Simulation summary

rev-vdW-DF2 predicts that Ta3Se2 [I4/mmm] has an isolated-layer ionization energy IE (work function if metallic) of 3.92 eV, a vacuum-level shift from one side of a freestanding layer to the other of 0.00 eV, a calculated band gap increase from bulk to freestanding monolayer of 0.00 eV and an isolated-layer net areal moment density m/A of 0 μB per nm².